Simulation summary

Formula, Symmetry, Method, Result
LiZrNiIn, P4_222, r²SCAN, conventional cell volume (16 atoms) 266.9 Å³
BaAgGaGe2, I-4m2, optPBE-vdW, conventional cell volume 239.2 Å³; number of atoms in the cell 10
K2LiBi, Cmcm, HISS, conventional cell volume 601.7 Å³; number of atoms in the cell 16
La2Ag5Al5, Pmmm, r²SCAN, conventional cell volume (Z = 1) 240.0 Å³
Ca3SiSe, Imma, PBEsol, conventional cell volume 597.8 Å³; number of formula units Z 4
Ni15InSi8O32, Cm, r2SCAN+U, conventional cell volume (Z = 2) 1064 Å³
LuPt2B, P6_222, r²SCAN, conventional cell volume (Z = 3) 189.1 Å³
Ni2RhZn4, I4/mmm, r²SCAN, conventional cell volume (14 atoms) 190.3 Å³; volume per atom 13.59 Å³